Computed values

Formula	Symmetry	Case	Theory	Result	expt.
orthorhombic calcium hafnium sulfide	#63	-	PBEsol	density 5.08 g/cm^3	-
HZO	#11	(010) surface, film 5.4 angstroms in thickness	PBE	calculated bandgap energy 3.00 eV	-
hexagonal diamond silicon	-	+1.5% [11-20] uniaxial strain	GW (G0W0 from PBE)	calculated bandgap energy 0.74 eV	unstrained Si (4H, P63/mmc): optical gap = 1.2 eV (single crystal)
monoclinic barium tellurite	#11	-	r²SCAN	magnetic moment 0.00 μ_B/atom	-
orthorhombic O3 Pb2	#27	-	HSE06	calculated direct band gap 2.38 eV	-
rhombohedral MgTeO3·6H2O	#146	-	r²SCAN+D3	density 2.52 g/cm^3; decomposition energy ΔE_d (compound minus competing phases) -5 meV/atom	-
orthorhombic lithium carbide	#71	-	r²SCAN	density 1.35 g/cm^3; decomposition energy ΔE_d (compound minus competing phases) 11 meV/atom; cohesive energy of the solid 4.67 eV atom⁻¹	density = 1.3 g/cm³ (orthorhombic)
rhombohedral B1 Nb1 S1	#166	(0001) surface	r²SCAN	surface formation energy 0.04 J/m^2	-
trigonal Ge1 Li1 Se3 Sr1	#162	-	HSEsol	formation energy -1.22 eV atom⁻¹	-
cubic Li-Y-Pd-Sn compound LiYPdSn	#216	-	r²SCAN+rVV10	formation energy -0.87 eV atom⁻¹	-
hexagonal strontium antimonide (SrSb)	#194	-	r²SCAN	V/N 37.4 Å^3/atom	-
NaCo2F6	P1	-	r²SCAN+U	maximum local moment m_max 3.11 Bohr magnetons; magnetic polarization J 0.10 T; FM stabilisation energy against the most favourable competing order -88 meV per magnetic atom	-
tetragonal Al-Cd compound AlCd2	#139	-	r²SCAN	V/N 21.1 Å^3/atom	-
rhombohedral calcium yttrium sulfide (CaYS2)	#166	-	r²SCAN	magnetic moment 0.00 μ_B/atom	-
cubic K2 O6 Sb1 Ta1	#225	temperature: 300, grain: 20	Boltzmann equation in PET-MAD, on a structure that the potential relaxed and DFT didn't	fractional contribution of the wave-like channel to κ_ph at T = 300 K from the BTE using a machine-learning potential (MLP) 3 %; relative contribution of four-phonon processes to the scattering of heat-carrying modes at 300 K, from the Boltzmann transport equation with a machine-learned potential 8 %; thermal-conductivity-weighted median phonon mean free path at 300 K from the BTE with a machine-learning interatomic potential 37.2 nm; average lattice thermal conductivity at 300 K for a grain size of 20 nm (BTE, machine-learning potential) 8.08 W m-1 K-1	-
chalcopyrite GaAlAs2	-	-	PET-OMAD-S (machine-learned potential)	compression modulus 65 GPa	-